GW (G₀W₀@HSE06) predicts that KAuC₂ (P4/mmm, No. 123) has a calculated direct band gap of 4.088 eV.